formula & space group & system & functional & remark & net magnetic moment μ [μ_B/atom] \\
\hline
Fr$_{2}$SbF$_{8}$ & C2/m, monoclinic & - & r²SCAN & - & 0.09 \\
MoIr2Co & Ama2 & +3% uniaxial strain along [100], other dimensions held & GGA-PBEsol & - & 0.14 \\
Tl3UPu3Te8 & R-3m & - & r2SCAN+rVV10 & - & 0.00 \\
(10-10)-oriented Fe$_{6}$SiGe$_{2}$ surface & P-62m, hexagonal & 11.2 Å thick film & r²SCAN & - & 1.58 \\
Th$_{2}$SnO$_{5}$ & P2$_{1}$/m, monoclinic & - & r²SCAN & - & 0.00 \\
NdCuSb2 & P4/nmm & - & r²SCAN & 4f moments left out & 0.00 \\
Cs$_{3}$Ag$_{2}$CoCl$_{9}$ & P-3m1, trigonal & - & r2SCAN+U+rVV10 & - & 0.00 \\
SbP$_{4}$O$_{12}$ & C2/c, monoclinic & - & r²SCAN & - & 0.00 \\
Co2DyGe2 & I4/mmm, #139 & - & GGA-PBEsol & 4f moments left out & 0.00 \\
Pr$_{3}$Nd$_{2}$N$_{4}$ & P-3m1, trigonal & - & rev-vdW-DF2 & 4f moments left out & 0.00 \\
BaHgS$_{2}$ & I4/mcm, tetragonal & - & r2SCAN+rVV10 & - & 0.00 \\
Pt$_{2}$Se & Cmcm, orthorhombic & - & r2SCAN+rVV10 & - & 0.00 \\